## monoclinic IrAsP in P21
DFT (r2SCAN) results
mean Bader effective charge Q_B of Ir: -0.18 e
mean Bader effective charge Q_B of As: 0.17 e
mean Bader effective charge Q_B of P: 0.02 e

## orthorhombic Zn2CrO4 in Imma
r2SCAN+U results
DOS(E_F): 0.17 per eV per atom

## monoclinic C6H2F4O2 in P21/c, +3% biaxial strain in (010), no Poisson relaxation
DFT (LDA) results
remark: doubtful
hole effective mass m_h* harmonically averaged over directions: 7.505 m0

## tetragonal Ba2PdAu3Ge4 in P-4m2
DFT (r2SCAN) results
DOS(E_F): 0.49 per eV per atom